formula, symmetry, theory, result
Ca3CuNi2(PO4)4, "C2/c, No. 15", r2SCAN+U, quadrupole coupling size (Ni) 28.0 MHz; highest NQR line (Ni) 14.2 MHz
MnGa2Br4Cl4, "C2/m, No. 12", r2SCAN+U+rVV10, quadrupole coupling size (Ga) 18.5 MHz; highest NQR line (Ga) 9.89 MHz; field gradient Vzz (Cl) 14.0 ×10²¹ V/m²; field gradient's asymmetry (Cl) 0.76; quadrupole coupling size (Cl) 27.8 MHz; highest NQR line (Cl) 15.1 MHz
LaZrBi3, Pbcm, r2SCAN+rVV10, quadrupole coupling size (Zr) 32.8 MHz; highest NQR line (Zr) 9.83 MHz
Sc8CoZn2, "C2/m, No. 12", r2SCAN, quadrupole coupling size (Zn) 12.7 MHz; highest NQR line (Zn) 3.66 MHz
BiCoO3, "Pnma, No. 62", r2SCAN+U, quadrupole coupling size (Co) 131 MHz; highest NQR line (Co) 28.0 MHz
Rb2CoTe2, "Ibam, No. 72", r2SCAN+rVV10, quadrupole coupling size (Co) 14.1 MHz; highest NQR line (Co) 2.86 MHz; field gradient Vzz (Te) -14.1 ×10²¹ V/m²; field gradient's asymmetry (Te) 0.03
HfNb4Sb4, "I4/m, No. 87", r2SCAN, quadrupole coupling size (Nb) 34.6 MHz; highest NQR line (Nb) 5.68 MHz; field gradient Vzz (Sb) -14.1 ×10²¹ V/m²; field gradient's asymmetry (Sb) 0.07; quadrupole coupling size (Sb) 186 MHz; highest NQR line (Sb) 55.6 MHz
ordered Mg0.5Zn0.5Pt, "Cmmm, No. 65", r2SCAN, quadrupole coupling size (Zn) 7.08 MHz; highest NQR line (Zn) 2.05 MHz
KLiMnSe2, I-4m2, r2SCAN, quadrupole coupling size (Li) 0.0062 MHz; highest NQR line (Li) 0.0031 MHz; field gradient Vzz (Mn) 1.49 ×10²¹ V/m²; field gradient's asymmetry (Mn) 0.00; quadrupole coupling size (Mn) 11.9 MHz; highest NQR line (Mn) 3.57 MHz
SrCoSn3, I4mm, r2SCAN, quadrupole coupling size (Co) 12.2 MHz; highest NQR line (Co) 2.60 MHz
SrCo2Ga2, "I4/mmm, No. 139", r2SCAN, quadrupole coupling size (Co) 16.9 MHz; highest NQR line (Co) 3.61 MHz; field gradient Vzz (Ga) 7.58 ×10²¹ V/m²; field gradient's asymmetry (Ga) 0.00; quadrupole coupling size (Ga) 31.3 MHz; highest NQR line (Ga) 15.7 MHz
AgCd2GaO4, "I-42m, No. 121", r2SCAN, quadrupole coupling size (Ga) 1.72 MHz; highest NQR line (Ga) 0.859 MHz; field gradient Vzz (O) -3.51 ×10²¹ V/m²; field gradient's asymmetry (O) 0.96; quadrupole coupling size (O) 2.17 MHz; highest NQR line (O) 0.579 MHz